hexagonal IrSeTeY6 (P-62c) by r²SCAN → unit cell volume (Z = 2) 468.6 Å³, volume per atom 26.03 Å³
NiAl2 (I4/mmm) by PET-OMat-S (machine-learned potential) → unit cell volume (Z = 2) 80.04 Å³